DFT results

GGA-PBEsol gives C3V2Zr2 [C2/m, monoclinic] a total spin moment per formula unit of 0.00 μB.
GGA-PBEsol gives Fe7TaZr [Cm, monoclinic] (remark: another spin order may be lower) a total spin moment of 11.74 μB per formula unit.
PBEsol+SOC predicts that S7Se3Sn3V2 [P3m1, trigonal] (remark: another spin order may be lower) has a total spin moment of 2.07 μB/formula unit.
r²SCAN gives CaGaIr [Pnma, orthorhombic] a magnetic moment of 0.00 μB/formula unit.
r²SCAN gives BeGa5Te6 [Cm, monoclinic] a magnetic moment of 0.00 μB/formula unit.
r²SCAN gives LiNiN [Pmc21] a magnetic moment of 0.00 μB per formula unit.
r²SCAN gives Cu4Ge2NiS7 [C2, monoclinic] a magnetic moment per formula unit of 0.00 μB.
r²SCAN predicts that Hf26Nb2Mo4C19N13 [Pmmm] has a magnetic moment of 0.00 μB per formula unit.
r²SCAN predicts that Mg2BiN [R-3m] has a total spin moment of 0.00 μB per formula unit.
r²SCAN+D4 predicts that AuCl7Sb [C2, monoclinic] has a total magnetic moment of 0.00 μB per formula unit.
r²SCAN predicts that KNb3O10Sr2 [Amm2, orthorhombic] has a total magnetic moment per formula unit of 0.00 μB.
r²SCAN+U gives Li3MnO5Ta [P-1, triclinic] a total spin moment of 0.00 μB/formula unit.
HSE gives CoLaO3 [C2/c, monoclinic] a total magnetic moment of 2.0 μB per formula unit.
LDA predicts that Mo3ReS7Se [P3m1, trigonal] has a net magnetic moment of 0.38 μB/formula unit.
r²SCAN predicts that Ba3RhO5 [P4/mmm] (remark: the magnetic order is undecided) has a magnetic moment per formula unit of 0.00 μB.
r²SCAN predicts that Na3NiO2 [P42/mnm, tetragonal] (remark: another spin order may be lower) has a magnetic moment of 1.00 μB per formula unit.
r²SCAN predicts that Dy2Ga2Al [C2/m] (remark: 4f moments left out) has a magnetic moment of 0.7 μB/formula unit.
r²SCAN+rVV10 predicts that BRbSe3Tl2 [P213, cubic] has a magnetic moment per formula unit of 0.00 μB.
r²SCAN gives HNa3S [R-3c, rhombohedral] a total magnetic moment of 0.00 μB/formula unit.
GGA-PBEsol gives IrMoO8Ru2 [Pmmm, orthorhombic] (remark: another spin order may be lower) a magnetic moment of 0.86 μB/formula unit.
r²SCAN gives MgNNi [P-6m2, hexagonal] a net magnetic moment of 0.00 μB/formula unit.
r²SCAN gives NiTi4S8 [F-43m] a net magnetic moment of 0.00 μB/formula unit.
r²SCAN gives InMo2N3 [R-3m, rhombohedral] a net magnetic moment of 0.00 μB per formula unit.
GGA-PBE gives BaLiS4V [I-4, tetragonal] a total magnetic moment of 0.00 μB per formula unit.
LDA predicts that ReS4Sn [P3m1, trigonal] (remark: another spin order may be lower) has a total magnetic moment of 0.76 μB/formula unit.
r²SCAN predicts that AgMg2Pd [P4/mmm, tetragonal] has a magnetic moment per formula unit of 0.00 μB.
r²SCAN+U predicts that Fe3K2O10U2 [P1, triclinic] (remark: the magnetic order is undecided) has a total magnetic moment of 0.00 μB per formula unit.
r²SCAN predicts that CrCs3F12V2 [Amm2, orthorhombic] (remark: another spin order may be lower) has a total spin moment of 7.00 μB/formula unit.
r²SCAN gives C4Hf6SiV [P-6m2, hexagonal] (remark: another spin order may be lower) a net magnetic moment of 1.44 μB per formula unit.
r²SCAN+rVV10 gives As6Na2Si7 [C2/m, monoclinic] a net magnetic moment of 0.00 μB per formula unit.
r²SCAN predicts that Pt4Ta3V [Fmm2, orthorhombic] (remark: another spin order may be lower) has a magnetic moment per formula unit of 0.91 μB.
r²SCAN predicts that Ru3Sn7 [Im-3m, cubic] has a net moment of 0.00 μB/formula unit.